Simulation summary

* EuIrIn4 [Cmcm]: r²SCAN N(E$_F$) 0.50 per eV per atom
* Sc2Pd4CuSn [R-3m]: r²SCAN N(E$_F$) 0.42 per eV per atom
* Sc$_2$Hf [Cm]: r²SCAN N(E$_F$) 0.84 per eV per atom
* CaRh3 [C2/m]: r²SCAN N(E$_F$) 1.07 per eV per atom
* Y$_3$Zn$_9$In$_2$ [Immm]: r²SCAN N(E$_F$) 0.37 per eV per atom
* MnAgAuAl [F-43m]: r²SCAN N(E$_F$) 0.35 per eV per atom
* CrNiSi [Pnma]: r²SCAN N(E$_F$) 0.45 per eV per atom
* MgNiGe$_2$ [Cmcm]: r²SCAN N(E$_F$) 0.31 per eV per atom
* Ta$_2$CrCo$_3$ [R-3m]: r²SCAN N(E$_F$) 0.82 per eV per atom
* Sc$_3$Pd$_{12}$Bi [P4/mmm]: r²SCAN N(E$_F$) 0.38 per eV per atom
* Ag8BSe6 [Pmn21]: r²SCAN N(E$_F$) 0.55 per eV per atom
* BaIr$_2$P$_2$ [I4/mmm]: r²SCAN N(E$_F$) 0.49 per eV per atom